First-principles data

Calculations on TlNbO3 (space group P21/c) with r2SCAN+rVV10 yield a cell volume V (Z = 4) of 299.6 Å³.
With DFT (PBEsol), we obtain for MgV2S4 (space group C2/m) a unit-cell volume of 223.9 Å³, a number of formula units Z of 2 and a volume per atom of 15.99 Å³.